DFT results

According to r²SCAN+U, 2H-YCuO2 (P6_3/mmc, no. 194) (temperature: 300) has a maximum directional κL at room temperature from the r2SCAN+U phonon Boltzmann transport equation of 30.07 W/(m·K), a directionally averaged isotopically pure lattice thermal conductivity κ_lat at room temperature from the Boltzmann transport equation with r²SCAN+U of 24.31 W/(m·K), a 4-phonon to total scattering rate ratio τ_4ph⁻¹/τ_tot⁻¹ for heat-carrying modes (phonon BTE, r2SCAN+U, 300 K) of 11.8 %, a phonon mean free path at 50% cumulative lattice thermal conductivity at room temperature (BTE, r2SCAN+U) of 193.7 nm, an a-axis lattice thermal conductivity κ_lat at room temperature (r2SCAN+U, phonon BTE) of 20.75 W/(m·K) and a lattice thermal conductivity along the b axis at room temperature (BTE, r2SCAN+U) of 20.75 W/(m·K).
According to r²SCAN+U, ScV2O6 (P2_1, no. 4) (temperature: 300, grain: 20) (remark: without scattering by spins) has a maximum directional κL at room temperature from the r2SCAN+U phonon Boltzmann transport equation of 5.27 W/(m·K), a directionally averaged isotopically pure lattice thermal conductivity κ_lat at room temperature from the Boltzmann transport equation with r²SCAN+U of 4.18 W/(m·K), an a-axis lattice thermal conductivity κ_lat at room temperature (r2SCAN+U, phonon BTE) of 3.53 W/(m·K), a lattice thermal conductivity along the b axis at room temperature (BTE, r2SCAN+U) of 3.76 W/(m·K) and a r²SCAN+U Boltzmann transport lattice thermal conductivity κ_lat along [001] at room temperature of 5.26 W/(m·K).